First-principles data

r²SCAN gives orthorhombic NbSrO3 a unit cell volume (20 atoms) of 261.6 Å³.
r²SCAN gives Al2FeSc (Cmcm) a unit cell volume of 263.2 Å³, a number of atoms in the cell of 16 and a volume per atom of 16.45 Å³.
LDA gives Ga2Mg2S5 (P-3m1) a unit cell volume (Z = 1) of 174.0 Å³.
GGA-PBEsol gives Cu3PTe4 (I-42m) a unit cell volume (Z = 2) of 399.5 Å³.
r²SCAN+rVV10 gives NiCu4 (I4/m) a volume of the conventional unit cell (10 atoms) of 110.5 Å³.
HSE06 gives MoHf3C4 (Cmmm) a unit cell volume (Z = 2) of 188.0 Å³.
r²SCAN predicts that PbPt10Ge (P-1) has a cell volume of 192.9 Å³, a number of atoms in the cell of 12 and a volume per atom of 16.07 Å³.
GGA-PBEsol gives MoV6 (R-3) a volume of the unit cell (hexagonal axes) of 278.7 Å³ and a number of atoms in the cell of 21.
GAM gives Pd2AgSb (Fm-3m) a unit-cell volume (16 atoms) of 283.9 Å³ and a volume per atom of 17.74 Å³.
PET-MAD-S 1.6 (machine-learned potential) predicts that Ti2MoGeSi5 (C2) has a unit cell volume (18 atoms) of 249.8 Å³.
MACE-MPA-0 (machine-learned potential) gives CoNiSi4 (R-3m) a unit cell volume (hexagonal axes) of 474.7 Å³ and a number of formula units Z of 6.
LDA gives ScCsSSe (R3m) a volume of the unit cell (hexagonal axes, Z = 3) of 306.5 Å³ and a volume per atom of 25.54 Å³.